RuAu3 (Pm-3m) by PBEsol+DMFT => γel 18.824 mJ/(mol K²)